Calculated properties

## ScRu6Al5 (space group Immm)
r2SCAN results
elastic constant C11: 339 GPa
elastic constant C12: 151 GPa
elastic constant C13: 120 GPa
elastic constant C22: 318 GPa
elastic constant C23: 152 GPa
elastic constant C33: 345 GPa

## Ca2Zn3Al (space group P63/mmc)
r2SCAN results
elastic constant C11: 112 GPa
elastic constant C12: 28.9 GPa
elastic constant C13: 22.9 GPa
elastic constant C33: 136 GPa
elastic constant C44: 42.5 GPa

## YCoC (space group No. 131)
r2SCAN results
elastic constant C11: 337 GPa
elastic constant C12: 39.7 GPa
elastic constant C13: 67.1 GPa
elastic constant C33: 217 GPa
elastic constant C44: 52.1 GPa
elastic constant C66: 37.9 GPa

## U₃Pt₄ (space group No. 148)
r2SCAN results
elastic constant C15: 1.6 GPa

## CrVSe₃ (space group No. 11)
r2SCAN results
elastic constant C44: 47.2 GPa
elastic constant C55: 35.2 GPa
elastic constant C66: 39.5 GPa
elastic constant C15: -2.7 GPa
elastic constant C25: 6.2 GPa
elastic constant C35: 12.3 GPa

## palladium ditelluride (space group No. 12)
r2SCAN+rVV10 results
elastic constant C46: 3.5 GPa

## Sc₄ZrPd (space group No. 123)
r2SCAN results
elastic constant C11: 129 GPa
elastic constant C12: 42.9 GPa
elastic constant C13: 56.0 GPa
elastic constant C33: 89.1 GPa
elastic constant C44: 44.1 GPa
elastic constant C66: 28.6 GPa

## NiInGa (space group No. 216)
r2SCAN results
elastic constant C11: 159 GPa
elastic constant C12: 76.9 GPa
elastic constant C44: 35.7 GPa

## HfTiSn (space group No. 189)
r2SCAN results
elastic constant C11: 201 GPa
elastic constant C12: 83.9 GPa
elastic constant C13: 101 GPa
elastic constant C33: 144 GPa
elastic constant C44: 79.0 GPa

## C₂H₅Cl (space group No. 14)
r2SCAN+rVV10 results
elastic constant C44: 5.5 GPa
elastic constant C55: 6.4 GPa
elastic constant C66: 3.7 GPa
elastic constant C15: 0.4 GPa
elastic constant C25: 3.4 GPa
elastic constant C35: -1.7 GPa

## C₁₄H₃₄N₄O₄ (space group No. 2)
r2SCAN+rVV10 results
elastic constant C24: 14.0 GPa
elastic constant C25: 8.3 GPa
elastic constant C26: 11.6 GPa
elastic constant C34: 3.6 GPa
elastic constant C35: 1.0 GPa
elastic constant C36: 3.8 GPa

## Y₅Ni₂ (space group No. 15)
r2SCAN results
elastic constant C46: -2.4 GPa

## Ni₄CuSb (space group No. 12)
r2SCAN results
elastic constant C11: 284 GPa
elastic constant C12: 161 GPa
elastic constant C13: 139 GPa
elastic constant C22: 248 GPa
elastic constant C23: 152 GPa
elastic constant C33: 256 GPa

## CaSF (space group No. 64)
r2SCAN results
elastic constant C11: 114 GPa
elastic constant C12: 40.4 GPa
elastic constant C13: 40.4 GPa
elastic constant C22: 120 GPa
elastic constant C23: 59.8 GPa
elastic constant C33: 122 GPa

## calcium magnesium disilicate (space group No. 15)
r2SCAN results
elastic constant C46: 6.0 GPa

## Fe₃Al₅O₁₂ (space group No. 12)
r2SCAN+U results
elastic constant C44: 63.0 GPa
elastic constant C55: 59.0 GPa
elastic constant C66: 99.7 GPa
elastic constant C15: 22.0 GPa
elastic constant C25: -24.4 GPa
elastic constant C35: -8.3 GPa

## (C8H14N2)Cl2 (space group P-1)
r2SCAN+rVV10 results
elastic constant C45: -2.0 GPa
elastic constant C46: -2.1 GPa
elastic constant C56: -1.4 GPa

## Pd3Sn4 (space group C2/m)
r2SCAN results
elastic constant C11: 167 GPa
elastic constant C12: 81.4 GPa
elastic constant C13: 71.1 GPa
elastic constant C22: 140 GPa
elastic constant C23: 88.9 GPa
elastic constant C33: 153 GPa

## Mg(HSeO3)2 (space group P21/c)
r2SCAN results
elastic constant C44: 45.1 GPa
elastic constant C55: 38.5 GPa
elastic constant C66: 21.5 GPa
elastic constant C15: 2.0 GPa
elastic constant C25: -3.9 GPa
elastic constant C35: 1.2 GPa

## HgCdTe2 (space group P3m1)
r2SCAN+rVV10 results
elastic constant C11: 60.8 GPa
elastic constant C12: 36.8 GPa
elastic constant C13: 28.9 GPa
elastic constant C33: 72.7 GPa
elastic constant C44: 10.7 GPa
elastic constant C14: 0.2 GPa

## SrMnP2O7 (space group P21/c)
r2SCAN+U results
elastic constant C46: 6.6 GPa

## TaS₄ (space group No. 15)
r2SCAN+rVV10 results
elastic constant C11: 90.1 GPa
elastic constant C12: 11.1 GPa
elastic constant C13: 35.8 GPa
elastic constant C22: 26.9 GPa
elastic constant C23: 8.9 GPa
elastic constant C33: 36.9 GPa

## CuAg₈ (space group No. 139)
r2SCAN results
elastic constant C11: 154 GPa
elastic constant C12: 69.4 GPa
elastic constant C13: 98.5 GPa
elastic constant C33: 126 GPa
elastic constant C44: 48.5 GPa
elastic constant C66: 21.7 GPa

## Zr₆MnFe₅ (space group No. 71)
r2SCAN results
elastic constant C44: 31.9 GPa
elastic constant C55: 56.7 GPa
elastic constant C66: 35.5 GPa

## Ba₂Mg₃Al (space group No. 166)
r2SCAN results
elastic constant C11: 49.3 GPa
elastic constant C12: 17.3 GPa
elastic constant C13: 14.5 GPa
elastic constant C33: 48.2 GPa
elastic constant C44: 16.4 GPa
elastic constant C14: 0.7 GPa

## Zr₂Ta₄Al₃C₃ (space group No. 15)
r2SCAN results
elastic constant C11: 346 GPa
elastic constant C12: 102 GPa
elastic constant C13: 101 GPa
elastic constant C22: 347 GPa
elastic constant C23: 97.4 GPa
elastic constant C33: 322 GPa

## Zn₃Ga₂Te₆ (space group No. 5)
r2SCAN+rVV10 results
elastic constant C46: 2.1 GPa

## C₄H₁₄Na₂O₉S₄ (space group No. 7)
r2SCAN+rVV10 results
elastic constant C44: 14.8 GPa
elastic constant C55: 7.3 GPa
elastic constant C66: 12.0 GPa
elastic constant C15: 3.5 GPa
elastic constant C25: 1.0 GPa
elastic constant C35: 0.4 GPa

## Fe₇Ti₅O₁₈ (space group No. 1)
r2SCAN+U results
elastic constant C11: 266 GPa
elastic constant C12: 141 GPa
elastic constant C13: 130 GPa
elastic constant C22: 286 GPa
elastic constant C23: 156 GPa
elastic constant C33: 315 GPa

## Ti₄Ru₃Pd (space group No. 47)
r2SCAN results
elastic constant C11: 356 GPa
elastic constant C12: 149 GPa
elastic constant C13: 143 GPa
elastic constant C22: 322 GPa
elastic constant C23: 150 GPa
elastic constant C33: 328 GPa

## K₄MnMo₃O₁₂ (space group No. 2)
r2SCAN+U results
elastic constant C11: 38.7 GPa
elastic constant C12: 16.5 GPa
elastic constant C13: 17.9 GPa
elastic constant C22: 52.2 GPa
elastic constant C23: 26.7 GPa
elastic constant C33: 52.5 GPa

## CaAg₂ZnF₈ (space group No. 2)
r2SCAN results
elastic constant C24: -2.1 GPa
elastic constant C25: -5.0 GPa
elastic constant C26: -11.3 GPa
elastic constant C34: 4.5 GPa
elastic constant C35: -6.8 GPa
elastic constant C36: -2.6 GPa